DFT results

Compound & Symmetry & Method & Formation energy [eV atom⁻¹] \\
\hline
Co$_{3}$O$_{2}$F$_{4}$ & P2$_{1}$ & DFT-r2SCAN & -1.86 \\
IrPbKH$_{6}$ & P3m1 & DFT-PBEsol & -0.18 \\
Pt$_{2}$RaO$_{6}$ & P$\bar{3}$1m & DFT-r2SCAN & -1.12 \\
HfAu$_{2}$S$_{2}$Se & C2/m & DFT-PBEsol & -0.63 \\
In$_{8}$PtCe$_{2}$ & P4/mmm & DFT-r2SCAN & -0.59 \\
LaMgPd2P2 & P-3m1 & DFT-r2SCAN & -1.06 \\
AgLa$_{2}$KS$_{4}$ & Cmcm & r2SCAN+rVV10 & -1.91 \\
Ca3Pt2Sn4 & C2/m & DFT-r2SCAN & -0.80 \\
VCoO$_{4}$ & Cmcm & r2SCANh & -2.00 \\
Zr$_{5}$CS$_{5}$ & C2/m & DFT-r2SCAN & -1.69 \\
C$_{4}$H$_{15}$N$_{9}$O$_{12}$ & P$\bar{1}$ & r2SCAN+rVV10 & -0.29 \\
AuSr$_{3}$Ba & Pm$\bar{3}$m & DFT-r2SCAN & -0.36 \\